DFT results

Sr2CuPtO6 (I4/m) by r2SCAN meta-GGA => sizes of spin moments (with spin-orbit coupling, Cu) 0.80 μB, sizes of spin moments (with spin-orbit coupling, Pt) 0.42 μB, sizes of spin moments (with spin-orbit coupling, O) 0.21 μB, net spin moment (with spin-orbit coupling) 2.72 μB per formula unit
DyRhZn (Pnma) by r2SCAN meta-GGA => mean Bader basin volume (Dy) 16.4 Å³, mean Bader basin volume (Rh) 23.4 Å³, mean Bader basin volume (Zn) 15.6 Å³
Na3Tl3CoBr8 (R-3m) by HSE06 hybrid DFT => sizes of the largest moments within atomic spheres (Co) 2.71 μB
tantalum disulfide (R-3m) by DFT-LDA => density of states within about 0.2 eV of the Fermi level 0.538 states/eV per atom
TiVWIr (F-43m) by r2SCAN meta-GGA => states at the Fermi level per eV per atom of its element (Ti 3d) 0.15, states at the Fermi level per eV per atom of its element (V 3d) 0.27, states at the Fermi level per eV per atom of its element (W 5d) 0.14, states at the Fermi level per eV per atom of its element (Ir 5d) 0.10
alpha-hafnium tungstate, substitutional Al impurity at the Hf site (Al_Hf) by r²SCAN with HSE06 band edges (remark: further charges may be stable) => zero phonon line (electron capture at charge 0) 3.68 eV, relaxation energy (electron capture at charge 0) 1.60 eV, mean phonon energy (electron capture at charge 0) 60 meV, lower bound on the Huang Rhys factor (electron capture at charge 0) 26.7, classical barrier to nonradiative capture (electron capture at charge 0) 0.68 eV, emission peak if radiative (electron capture at charge 0) 2.08 eV
Na5Y4Si4O16F (I-4) by r2SCAN meta-GGA => static dielectric constant 12
Bi2V3S6 (P63/mcm) by r2SCAN meta-GGA => nearest neighbours (V–S) 2.35 Å, nearest neighbours (Bi–S) 2.82 Å
C15H14O4S (P-1) by r²SCAN+rVV10 => electrons per atom (filled shells, S 3p) 1.6, band centre from the valence band top (filled shells, S 3p) -7.42 eV
BiAl(BO3)2 (001) surface (C2), top layer a half-occupied layer of Bi, then O, from the bulk band edges by r2SCAN meta-GGA => surface electron affinity 1.1 eV
MgMnO3 (Pnma), at 300 K by r²SCAN+U => lattice thermal conductivity (a) 6.9 W/(m K), lattice thermal conductivity (b) 8.1 W/(m K), lattice thermal conductivity (c) 6.6 W/(m K)
ordered Si0.5Ge0.5 (R-3m) by GFN1-xTB (tight binding) => volume 23 Å³/atom